Calculated properties

Crystal; Space group; Functional; G0W0 electron lifetime at 15 eV above the CBM [fs]
orthorhombic Li3AsO4; Pmn21, No. 31; G0W0 from r²SCAN; 7.52